Simulation summary

Sn2Te5(100) in C2/m, 11.7 Å thin film
functional: LDA
E_vac − E_VBM: 4.78 eV

ordered Mg0.8Zn0.2Se(11-20) in R3m, Mg4ZnSe5 termination above Mg4ZnSe5, from the bulk band edges
functional: HSE06
E_vac − E_VBM: 6.61 eV

ordered Cd0.25Zn0.75S(100) in P-43m, half a layer of Zn termination above 2 S, from the bulk band edges
functional: r2SCAN
E_vac − E_VBM: 5.91 eV

SrCrF6(11-20) in R-3m, 7.1 Å thin film
functional: r2SCAN
E_vac − E_VBM: 8.14 eV

CaFe2Ti2(PO4)6 in R3, (01-12) surface, ending in 2 O (out of CaO3) over O, from the bulk band edges
functional: HSE06
E_vac − E_VBM: 8.61 eV

BiOS(101) in I4/mmm, Bi termination above O, from the bulk band edges
functional: HSE06
E_vac − E_VBM: 4.39 eV

chalcopyrite copper aluminum disulfide(101) in I-42d, S termination above Al, S and Al, from the bulk band edges
functional: HSE06
E_vac − E_VBM: 6.39 eV

rubidium hexafluoroantimonate (RbSbF6) in R-3, (10-11) face, half a layer of Rb termination above F, from the bulk band edges
functional: r2SCAN
E_vac − E_VBM: 8.45 eV